{"compound": "tetragonal ordered Ge₀.₂₅Si₀.₇₅", "space_group": "No. 115", "system": "germanium-site antimony", "method": "r2SCAN with HSE06 band edges", "remark": "further charges may be stable", "(+/0) level relative to the valence band maximum [eV]": 0.90, "(+/0) level's depth below the conduction band minimum [eV]": 0.03}
{"compound": "cubic ordered GaSb₀.₂₅As₀.₇₅", "space_group": "No. 215", "system": "arsenic vacancy", "method": "r2SCAN+rVV10 with HSE06 band edges", "(+/-) level relative to the valence band maximum [eV]": 0.18, "(+/-) level's depth below the conduction band minimum [eV]": 0.65}
{"compound": "γ-lithium metaborate", "system": "lithium-site manganese", "method": "HSE06 hybrid DFT", "(2+/+) level relative to the valence band maximum [eV]": 1.37, "(2+/+) level's depth below the conduction band minimum [eV]": 7.84, "(+/0) level relative to the valence band maximum [eV]": 6.83, "(+/0) level's depth below the conduction band minimum [eV]": 2.38, "(0/2-) level relative to the valence band maximum [eV]": 7.70, "(0/2-) level's depth below the conduction band minimum [eV]": 1.52}
{"compound": "tetragonal ordered AgIn₀.₅Ga₀.₅Te₂", "space_group": "No. 82", "system": "gallium-site silicon", "method": "r2SCAN+rVV10 with HSE06 band edges", "(+/0) level relative to the valence band maximum [eV]": 1.12, "(+/0) level's depth below the conduction band minimum [eV]": 0.01}
{"compound": "Ag2CdGeTe3Se", "space_group": "Cm", "system": "F on Te's site, site 4b at 0.12 0.23 0.73", "method": "DD-RSH-CAM", "remark": "further charges may be stable", "(+/-) level relative to the valence band maximum [eV]": 0.77, "(+/-) level's depth below the conduction band minimum [eV]": 0.01}
{"compound": "rhombohedral ordered ZnSe₀.₂₅S₀.₇₅", "space_group": "No. 160", "system": "selenium-on-zinc antisite, Wyck. 3a, frac. coords. 0 0 0.5", "method": "HSE06 hybrid DFT", "remark": "further charges may be stable", "(+/0) level relative to the valence band maximum [eV]": 0.28, "(+/0) level's depth below the conduction band minimum [eV]": 2.44, "(0/-) level relative to the valence band maximum [eV]": 1.74, "(0/-) level's depth below the conduction band minimum [eV]": 0.98, "(-/2-) level relative to the valence band maximum [eV]": 1.97, "(-/2-) level's depth below the conduction band minimum [eV]": 0.75}
{"compound": "tetragonal ordered Mg₀.₂₅Hg₀.₂₅Zn₀.₅S", "space_group": "No. 121", "system": "zinc-on-magnesium antisite", "method": "r2SCAN with HSE06 band edges", "remark": "further charges may be stable", "(2+/0) level relative to the valence band maximum [eV]": 0.07, "(2+/0) level's depth below the conduction band minimum [eV]": 2.61}
{"compound": "roterbärite (BiCuPdSe₃)", "system": "bismuth-site lead", "method": "r2SCAN with HSE06 band edges", "(0/-) level relative to the valence band maximum [eV]": 0.06, "(0/-) level's depth below the conduction band minimum [eV]": 0.95}